First-principles data

LDA gives RbCl2 (space group I4/mmm) a unit cell volume (12 atoms) of 366.5 Å³.
MACE-MPA-0 (machine-learned potential) predicts that MgInSc2Ni (space group Cmcm) has a volume of the conventional unit cell (20 atoms) of 401.3 Å³ and a volume per atom of 20.07 Å³.
r²SCAN gives monoclinic Nb-Fe-Au compound NbFe$_{2}$Au$_{7}$ (space group C2/m) a unit-cell volume of 331.8 Å³, a number of atoms in the cell of 20 and a volume per atom of 16.59 Å³.
r2SCAN+D3(BJ) predicts that monoclinic ordered NbPtS$_{3.5}$Te$_{0.5}$ (space group Pm) has a conventional cell volume (12 atoms) of 254.2 Å³ and a volume per atom of 21.19 Å³.
SCAN predicts that tetragonal Ta-Cr-Ir compound Ta$_{2}$CrIr (space group P4/mmm) has a conventional cell volume (4 atoms) of 60.10 Å³ and a volume per atom of 15.03 Å³.
r2SCAN+rVV10 predicts that tetragonal rubidium potassium silver selenide (RbKAg$_{2}$Se$_{2}$) (space group P4mm) has a volume of the conventional unit cell of 159.2 Å³, a number of formula units Z of 1 and a volume per atom of 26.53 Å³.
r2SCAN+rVV10 gives K2PbThS4 (space group P2/m) a unit-cell volume (Z = 1) of 225.0 Å³.
r²SCAN gives tetragonal Mn-Co-Ga compound MnCoGa (space group I4mm) a conventional cell volume (Z = 2) of 76.80 Å³.
r²SCAN gives cubic cesium thallium lead bromide (CsTlPbBr$_{6}$) (space group F$\bar{4}$3m) a unit cell volume (36 atoms) of 1281 Å³ and a volume per atom of 35.58 Å³.
rev-vdW-DF2 gives HfTe2 (space group P63mc) a unit cell volume of 182.6 Å³ and a number of formula units Z of 2.
SevenNet-0 (machine-learned potential) gives rhombohedral ZnIn$_{4}$P$_{4}$O (space group R3m) a volume of the conventional unit cell (hexagonal axes, 30 atoms) of 714.0 Å³.
r2SCAN+U gives triclinic nickel cobalt oxide (Ni$_{2}$Co$_{3}$O$_{8}$) (space group P$\bar{1}$) a cell volume V (Z = 1) of 122.2 Å³.
MACE-MPA-0 (machine-learned potential) gives rhombohedral mercury zinc selenide (HgZnSe$_{2}$) (space group R3m) a volume of the conventional unit cell (hexagonal axes) of 326.0 Å³ and a number of formula units Z of 3.
PBE gives orthorhombic La$_{3}$SeS$_{2}$ (space group Immm) a unit cell volume (Z = 2) of 316.7 Å³.
r2SCAN+rVV10 predicts that NbMo2O8 (space group C2/m) has a cell volume (Z = 2) of 334.4 Å³.
r²SCAN predicts that KTlF2 (space group Fm-3m) has a conventional cell volume (Z = 4) of 288.5 Å³.
optB86b-vdW predicts that hexagonal phosphorus triiodide (space group P6$_{3}$) has a cell volume of 307.0 Å³ and a number of formula units Z of 2.
r2SCAN+U gives orthorhombic calcium cobalt oxide (CaCo$_{3}$O$_{5}$) (space group Cmcm) a unit cell volume (Z = 4) of 371.5 Å³.
LDA predicts that rhombohedral GeCd$_{2}$Zn$_{3}$O$_{6}$ (space group R3) has a unit cell volume (hexagonal axes, Z = 3) of 472.6 Å³ and a volume per atom of 13.13 Å³.
HSE06 predicts that orthorhombic Ta-W-Nb compound TaW$_{3}$Nb (space group Fmm2) has a unit cell volume (20 atoms) of 329.7 Å³ and a volume per atom of 16.49 Å³.
PBE+D3 gives monoclinic GdCd$_{4}$O(BO$_{3}$)$_{3}$ (space group Cm) a unit cell volume (36 atoms) of 438.1 Å³.
PBEsol predicts that hexagonal sodium peroxide (space group P6$_{3}$/mmc) has a unit-cell volume (8 atoms) of 99.00 Å³.
HSE06 gives tetragonal Pd-Pt-Cu compound PdPt$_{2}$Cu (space group P4/mmm) a volume of the unit cell of 57.25 Å³ and a number of formula units Z of 1.
PBEsol gives β-cuprous aluminate a cell volume of 174.4 Å³, a number of atoms in the cell of 16 and a volume per atom of 10.90 Å³.
LDA gives trigonal Au-Ag-Sn compound AuAg$_{5}$Sn$_{6}$ (space group P$\bar{3}$m1) a unit cell volume of 261.4 Å³ and a number of atoms in the cell of 12.
r²SCAN gives orthorhombic magnesium hafnium titanium nitride (Mg$_{2}$HfTi$_{2}$N$_{5}$) (space group Immm) a conventional cell volume of 205.8 Å³ and a number of formula units Z of 2.
HSE06 gives Ta2W5 (space group R-3m) a cell volume V (hexagonal axes) of 343.2 Å³ and a number of atoms in the cell of 21.
optB88-vdW gives hexagonal sodium copper sulfide (NaCuS) (space group P6$_{3}$/mmc) a volume of the unit cell of 110.8 Å³ and a number of atoms in the cell of 6.
HSE06 gives monoclinic AgMgBeAlTe$_{4}$ (space group Pc) a volume of the conventional unit cell of 466.1 Å³ and a number of formula units Z of 2.
PBE gives RuCo3Si8 (space group C2/m) a unit-cell volume of 322.1 Å³ and a number of atoms in the cell of 24.
r²SCAN predicts that rhombohedral Ba-Sr-Rh-Sn compound BaSrRhSn (space group R3m) has a unit cell volume (hexagonal axes, 12 atoms) of 477.5 Å³ and a volume per atom of 39.79 Å³.
PBEsol predicts that Ta2Cr3C2N3 (space group P3m1) has a unit-cell volume (Z = 1) of 91.76 Å³.